compound & symmetry & case & theory & remark & result \\
\hline
KCr$_2$Te$_4$ & R-3m & - & r²SCAN+rVV10, harmonic & - & upper bound over lower bound of the lowest forbidden phonon frequency range (DFT-r2SCAN, 1 if there is none) 1.3; E$_{ZPE}$ (r2SCAN) 24.0 meV/atom; r2SCAN vibrational entropy at 298 K 280.0 J/(mol K) \\
ScAg$_2$ & I4/mmm & - & r2SCAN meta-GGA & - & isochoric molar heat capacity at 50 K 29.4 J/(mol K); isochoric molar heat capacity at 100 K 54.3 J/(mol K); isochoric molar heat capacity at 200 K 68.4 J/(mol K); isochoric molar heat capacity at 298 K 71.7 J/(mol K); isochoric molar heat capacity at 600 K 74.1 J/(mol K); isochoric molar heat capacity at 1000 K 74.7 J/(mol K) \\
ScAu$_8$Ga$_2$ & C2/m & - & r2SCAN meta-GGA & - & E$_{hull}$ 57 meV/atom; crystal binding energy relative to isolated atoms 3.66 eV atom⁻¹; density of states at the Fermi energy 0.19 per eV per atom; Sommerfeld parameter γ from the bare DOS at E$_F$ 5.0 mJ/(mol K²); mass per unit volume 14.72 g cm⁻³; energy of formation including the spin-orbit interaction -0.302 eV atom⁻¹ \\
NiBi3 & - & - & r2SCAN meta-GGA & - & relative formation volume -8.64 %; formation enthalpy 10.00 kJ/mol; energy relative to competing phases 10.00 kJ/mol; modulus of elasticity in tension 25.300 GPa; modulus of hydrostatic compression 22.2 GPa; modulus of rigidity (G) 9.700 GPa \\
TiFeRhGe & F-43m & - & r2SCAN meta-GGA & - & E$_{hull}$ 74 meV/atom; crystal binding energy relative to isolated atoms 5.22 eV atom⁻¹; density of states at the Fermi energy 0.30 per eV per atom; Sommerfeld parameter γ from the bare DOS at E$_F$ 2.84 mJ/(mol K²); mass per unit volume 8.65 g cm⁻³ \\
amorphous HfAlON (33.4 at.% Hf, 1.8 at.% Al, 55.8 at.% O and 9.1 at.% N) & - & - & r²SCAN+rVV10 & a learned potential made the glass & S$_{vib}$(300 K) 2.42 k_B per atom; zero-point energy per atom 68.7 meV/atom \\
Sr$_2$LaCoMnO$_7$ & Cm & - & r²SCAN+U & - & isochoric molar heat capacity at 50 K 41 J/(mol K); isochoric molar heat capacity at 100 K 115 J/(mol K); isochoric molar heat capacity at 200 K 210 J/(mol K); isochoric molar heat capacity at 298 K 251 J/(mol K); isochoric molar heat capacity at 600 K 286 J/(mol K); isochoric molar heat capacity at 1000 K 294 J/(mol K) \\
Nb$_2$B$_3$ & Imm2 & at the lattice parameters of W$_2$B$_3$ & PBEsol+DMFT & - & electronic specific heat coefficient 5.950 mJ/(mol K²) \\